r2SCAN meta-GGA gives an oxygen vacancy defect (Vac_O) in amorphous yttrium-oxygen (40 at.% Y and 60 at.% O) (avg. over sites, E_F = 0 at the VBM, O2 molecule reference) (remark: the same calculation in HSE06 failed its lab check; a learned potential made the glass) a formation energy for q = +2 of -0.15 eV, a formation energy for q = +1 of 3.04 eV, a formation energy for q = -1 of 10.51 eV and a formation energy for q = -2 of 14.65 eV. r2SCAN meta-GGA predicts that zirconium-site thallium (Tl_Zr) in amorphous zirconium-oxygen (33.3 at.% Zr and 66.7 at.% O) (site average, Fermi energy at the valence band edge, μ_Tl from hcp Tl, μ_Zr from ω-Zr) (remark: the same calculation in HSE06 failed its lab check; a learned potential made the glass) has a formation energy for q = 0 of 10.35 eV, a formation energy for q = -1 of 10.81 eV, a formation energy for q = -2 of 13.63 eV and a formation energy for q = -3 of 15.61 eV.